Calculated properties

NiPdSi in Amm2; r²SCAN; conventional cell volume: 229.7 Å³; number of atoms in the cell: 18; volume per atom: 12.76 Å³
C3Si2 in Imma; SevenNet-0 (machine-learned potential) (remark: doubtful: it relaxed to a cell whose proportions differ from the given one's by over 8%); unit-cell volume (Z = 4): 183.3 Å³
YLuO3 in R32; r²SCAN; volume of the unit cell (hexagonal axes, Z = 6): 422.1 Å³; volume per atom: 14.07 Å³
Pb2In2O5 in P4/mmm; MACE-MPA-0 (machine-learned potential); unit cell volume (9 atoms): 145.1 Å³
NiFe2ZnN in P4/mmm; LDA; cell volume: 50.66 Å³; number of formula units Z: 1
Heusler LiIrGa2; PET-OMAD-S (machine-learned potential); cell volume V (Z = 4): 217.3 Å³
BaAgZn2Ga in C2; PET-MAD-S 1.6 (machine-learned potential) (remark: doubtful); unit cell volume (10 atoms): 224.8 Å³; volume per atom: 22.48 Å³
Ba3Ag in Pnma; r²SCAN; cell volume: 802.6 Å³; number of formula units Z: 4
W2CoPt in Pmm2; SevenNet-l3i5 (machine-learned potential); unit cell volume (Z = 1): 58.30 Å³; volume per atom: 14.58 Å³
Ta3Nb2Mo in Cmmm; PET-OMAD-S (machine-learned potential); unit cell volume: 206.0 Å³; number of atoms in the cell: 12; volume per atom: 17.17 Å³
Li3V2O5 in C2/m; r²SCAN+U; cell volume (40 atoms): 340.4 Å³; volume per atom: 8.510 Å³
MgHfF6 in Fm-3m; r²SCAN; volume of the unit cell (Z = 4): 502.7 Å³